Within PET-OMat-S (machine-learned potential), orthorhombic Ti4Ta2HfVSi8 (space group Cmmm, orthorhombic) is found to have a unit cell volume (32 atoms) of 486.7 Å³.

Within DFT (PBEsol), monoclinic PbCu2O2 (space group C2/c, monoclinic) is found to have a unit cell volume of 291.6 Å³, a number of atoms in the cell of 20 and a volume per atom of 14.58 Å³.